DFT results

Q: What does r2SCAN+rVV10 give for Y₆Ge₃TeS₂ [C2/m]?
A: The reflectance (450 nm) is 34 %, the reflectance (550 nm) is 34 %, the reflectance (633 nm) is 38 % and the reflectance (650 nm) is 38 %.